Compound & Symmetry & System & Theory & Remark & Result \\
\hline
α-germanium monoselenide & Pnma & point defect Al$_{Ge}$ & HSE06 & - & Franck-Condon shift d$_{FC}$ for capture of a hole by a center of charge -1 0.35 eV; average phonon energy ⟨ħω⟩ for hole trapping at a defect of charge -1 16 meV; emission FWHM at room temperature for hole capture in charge state -1 0.32 eV \\
α-neodymium metaborate & - & point defect V$_{O}$, at (0.11, 0.11, 0.71), Wyckoff 8f & DD-RSH-CAM & further charges may be stable; 4f levels left out & (0/+2) level relative to the valence band maximum 5.39 eV; (0/+2) level's depth below the conduction band minimum 4.19 eV; (-2/0) level relative to the valence band maximum 7.79 eV; (-2/0) level's depth below the conduction band minimum 1.79 eV \\
HfTiC$_{2}$ & R-3m & - & time-dependent r2SCAN & - & main peak position of the TDDFT energy-loss function 23.0 eV \\
Hf$_{3}$Co & Cmcm & - & r²SCAN & - & formation energy per atom -0.16 eV per atom \\